Calculated properties

## AgSbTe2 (No. 166), conduction electrons
r²SCAN + SOC results
remark: The undoped crystal's own electrons and holes change the coefficient by 10 μV/K or more up to 10²⁰ per cm³ at 300 K, up to 10²¹ at 600 K and up to 10²¹ at 900 K, and the second set's often at heavier doping and lower temperature too. Those values, of which some even have their sign reversed, hang on the overlap, and on giving electrons and holes the same relaxation time. r2SCAN can close a real gap. HSE06 gives these bands no gap
maximum PF/τ at room temperature: 6.0 ×10¹⁰ W/(m K² s)
maximum PF/τ at 600 K: 16 ×10¹⁰ W/(m K² s)
maximum PF/τ at 900 K: 26 ×10¹⁰ W/(m K² s)

## Rb2NaAlAs2 (Ibam), at 300 K
r²SCAN+rVV10 results
lattice thermal conductivity along the a axis: 2.0 W/(m·K)
lattice thermal conductivity along the b axis: 1.1 W/(m·K)
lattice thermal conductivity κ_l in the c direction: 3.0 W/(m·K)

## Cl6CsTaTl (No. 156)
vdW-DF-C09 results
cell volume per atom: 26.8 Å3/atom

## Cl6LaRb3 (No. 12)
hybrid DFT (HSE06) results
theoretical smallest direct gap: 6.423 eV